Calculated properties

Calculations on barium tin germanide (Ba2Sn3Ge) (#25) with DFT-r2SCAN yield a theoretical density of 5.64 g/cm3.
Calculations on Sr2MgTeO6 (#12) with DFT-r2SCAN yield a theoretical density of 5.65 g/cm3, a decomposition energy (negative if stable) of -64 meV/atom and a crystal binding energy relative to isolated atoms of 5.01 eV per atom.
With a learned potential, we obtain for non-crystalline Ge33Si18Ga7Se42 a mass per unit volume of 4.222 g/cm3, an atom density of 37.911 atoms/nm³ and a ⟨CN⟩ of 3.223.
Calculations on rubidium potassium chloride (RbK2Cl3) (#164) with DFT-HSE06 yield a theoretical density of 2.228 g/cm3, an average distance from each atom to its closest neighbor of 3.208 angstrom, a unit cell dimension a of 4.559 angstrom, a lattice parameter c of 11.18 angstrom and a Cl-site bond length averaged over the 6 nearest neighbours of 3.226 angstrom.
With DFT-PBEsol, we obtain for intermetallic WPd4 (#87) a theoretical density of 13.93 g/cm3, an average distance from each atom to its closest neighbor of 2.700 angstrom, a unit cell dimension a of 6.166 angstrom, a lattice parameter c of 3.821 angstrom and a Pd-site bond length averaged over the 12 nearest neighbours of 2.743 angstrom.
Calculations on Hf3Si5 (Cmcm) with DFT-r2SCAN yield a theoretical density of 8.41 g/cm3, a decomposition energy (negative if stable) of 206 meV/atom, a crystal binding energy relative to isolated atoms of 5.74 eV per atom and a DOS at the Fermi level of 0.28 per eV per atom.
With r2SCAN+U, we obtain for calcium yttrium manganese oxide (Ca2YMn3O9) (#62) a theoretical density of 4.96 g/cm3, a decomposition energy (negative if stable) of -3 meV/atom and a DOS at the Fermi level of 0.13 per eV per atom.
With DFT-r2SCAN, we obtain for NaTi2Ge2NOF18 (P21) a theoretical density of 3.10 g/cm3, a decomposition energy (negative if stable) of 13 meV/atom and a crystal binding energy relative to isolated atoms of 4.44 eV per atom.
With DFT-r2SCAN, we obtain for barium aluminum oxide (Ba12Al14O33) (#1) a theoretical density of 4.13 g/cm3, a decomposition energy (negative if stable) of 42 meV/atom and a crystal binding energy relative to isolated atoms of 6.06 eV per atom.
Calculations on Fe2VO4(AsO4) (#59) with r2SCAN+U yield a theoretical density of 4.28 g/cm3 and a decomposition energy (negative if stable) of 4 meV/atom.
Calculations on amorphous Ge28Se39Te33 with r2SCAN+rVV10 (remark: a learned potential made the glass) yield a density (d) of 4.730 g/cm3, a Young's modulus of 17.692 GPa, a CN_avg of 2.587, a mean bond distance of 2.506 angstrom and a per-atom formation energy of -0.087 eV per atom.
With r2SCAN+rVV10, we obtain for amorphous Ta60Si40 oxide (remark: a learned potential made the glass) a mass per unit volume of 5.46 g/cm3.
Calculations on intermetallic Ta7Mo (#65) with r2SCAN+rVV10 yield a theoretical density of 16.12 g/cm3, a decomposition energy (negative if stable) of 15 meV/atom, a crystal binding energy relative to isolated atoms of 8.10 eV per atom and a DOS at the Fermi level of 1.09 per eV per atom.
Calculations on magnesium cadmium antimonide (MgCdSb2) (#19) with DFT-r2SCAN yield a theoretical density of 5.44 g/cm3, a decomposition energy (negative if stable) of 26 meV/atom and a crystal binding energy relative to isolated atoms of 2.21 eV per atom.
Calculations on bismuth iron gallium oxide (Bi2FeGaO6) (#8) with r2SCAN+U yield a theoretical density of 7.97 g/cm3.
With DFT-r2SCAN, we obtain for Cd3Hg3S4Se2 (P1) (2 + 2 superlattice) a theoretical density of 6.299 g/cm3, an average distance from each atom to its closest neighbor of 2.573 angstrom, a unit cell dimension a of 7.344 angstrom, a unit cell dimension b of 7.347 angstrom, a lattice parameter c of 14.04 angstrom and an average distance d_avg from Hg to the 4 nearest atoms of 2.604 angstrom.